First-principles data

Q: What does r2SCAN+rVV10 give for La2NiSb4 [P-4m2]?
A: The color coordinate L* is 69, the CIELAB a* is 8, the color parameter b* is 4 and the colour coordinate C* (CIELAB) is 9.

Task: estimate the r2SCAN+rVV10 result for Nb2PdTe6 [C2/m].
Answer: color coordinate L* 71, CIELAB a* 3, color parameter b* 1 and colour coordinate C* (CIELAB) 3

Task: estimate the r2SCAN meta-GGA result for La6CoRh2Pd [R3].
Answer: color coordinate L* 77, CIELAB a* 0.00, color parameter b* 1 and colour coordinate C* (CIELAB) 1

Q: What does r2SCAN meta-GGA give for Y2Pd3PtSi4 [P-4m2]?
A: The color coordinate L* is 76, the CIELAB a* is -1, the color parameter b* is 10 and the colour coordinate C* (CIELAB) is 10.

Q: What does r2SCAN meta-GGA give for ZrPdAgIn [F-43m]?
A: The color coordinate L* is 70, the CIELAB a* is -2, the color parameter b* is 3 and the colour coordinate C* (CIELAB) is 4.

Task: estimate the r2SCAN meta-GGA result for Ca3Rh4In4 [I-43m].
Answer: color coordinate L* 75, CIELAB a* 5, color parameter b* 1 and colour coordinate C* (CIELAB) 5

Q: What does r2SCAN meta-GGA give for ScPdPtAl [F-43m]?
A: The color coordinate L* is 73, the CIELAB a* is 15, the color parameter b* is 14 and the colour coordinate C* (CIELAB) is 21.

Q: What does r2SCAN meta-GGA give for Pd2Cu5Ag [I4/mmm]?
A: The color coordinate L* is 83, the CIELAB a* is 2, the color parameter b* is 6 and the colour coordinate C* (CIELAB) is 6.

Q: What does r2SCAN+rVV10 give for Ba2NiAuAs2 [P-6m2]?
A: The color coordinate L* is 66, the CIELAB a* is 1, the color parameter b* is 8 and the colour coordinate C* (CIELAB) is 8.